First-principles data

| Compound | Symmetry | Method | Mean net atomic charge of Hf from Bader analysis [e] | Mean net atomic charge of Fe from Bader analysis [e] | Mean net atomic charge of Si from Bader analysis [e] | Mean net atomic charge of C from Bader analysis [e] |
|---|---|---|---|---|---|---|
| Hf2Fe2Si2C | C2/m | r2SCAN | 1.73 | -0.35 | -0.61 | -1.54 |